Compound, Space group, Case, lab value, Method, Result
Ti₄Pt, "R-3m, No. 166", -, -, PBEsol, lowest optical phonon at the zone centre (negative if imaginary) 146.7 cm⁻¹; resistivity from phonons at 300 K (in the basal plane) 55.88 μΩ cm; resistivity from phonons at 300 K (along c) 61.38 μΩ cm; electron-phonon coupling constant λ 0.686; electrons' mean free path at 300 K 2.076 nm
Al2Se3, Cc, interstitial Al, -, r2SCAN+rVV10 with HSE06 band edges, unpaired electrons (charge +3) 0.00; unpaired electrons (charge +1) 0.00; unpaired electrons (charge 0) 1; unpaired electrons (charge -1) 0.00
BaSr₃F₈, "Pm-3m, No. 221", hydrogen interstitial (Hᵢ), -, r2SCAN with HSE06 band edges, emission width at 300 K (hole capture at charge -1) 0.75 eV
Nb₅Ir₄Pd, "P4/mmm, No. 123", -, -, LDA, calculated band gap 0.00 eV
Pd3CuSb8, R-3, -, -, r2SCAN, colour CIELAB (L*) 84; colour CIELAB (a*) 0.00; colour CIELAB (b*) -2; colour CIELAB (C*) 2
Cs₂NaCmBr₆, "Fm-3m, No. 225", -, -, r2SCAN+rVV10, formation energy -2.05 eV/atom
NaLiSn2Br6, R3, -, -, HISS+SOC, elastic Debye temperature 108.5 K
Mn₃Co, "P6₃/mmc, No. 194", -, -, PBEsol, lowest optical phonon at the zone centre (negative if imaginary) 108.4 cm⁻¹
Lu₂SeS₂, "Immm, No. 71", -, -, r2SCAN+rVV10, volume 25.2 Å³/atom
Si₂Se, "Cmcm, No. 63", -, -, HSE06+SOC, "undoped conductivity over relaxation time (c, 300 K) 6.6e-05 ×10¹⁸ per Ω m s; undoped conductivity over relaxation time (c, 600 K) 0.020 ×10¹⁸ per Ω m s; undoped conductivity over relaxation time (c, 900 K) 0.17 ×10¹⁸ per Ω m s"
Cs2Li2Cu2Te3, I-4m2, "(001) surface, atoms: as cut", -, "HSE06, as a correction to r2SCAN+rVV10", surface ionisation energy by HSE06 1.59 eV; surface electron affinity by HSE06 -0.16 eV
Gd2Ti2O5S2, I4/mmm, -, optical gap 2.1 eV, HSE06, calculated least direct gap 1.98 eV
Na₃SbO₄, "P2/c, No. 13", -, -, HSE06, calculated least direct gap 4.14 eV
BaV2O5, Pmmn, -, -, r2SCAN+U, magnetic moment 0.00 μB/atom
Na₂Se₃, "Pnma, No. 62", "phosphorus atom occupying a selenium lattice site (PSe), 4c position, (x, y, z) = (0.38, 0.25, 0.2), growth chemical potentials minimizing the defect's E_form", -, r2SCAN with HSE06 band edges, formation energy with Fermi level at valence band top (charge +1) 1.32 eV; formation energy with Fermi level at valence band top (charge 0) 1.57 eV; formation energy with Fermi level at valence band top (charge -1) 2.82 eV
ZnF₃, "Pm-3m, No. 221", -, -, r2SCAN, plasma frequency 3.52 eV; rms Fermi velocity 4.18 ×10⁵ m/s; resistivity times mean free path 16.7 ×10⁻¹⁶ Ω m²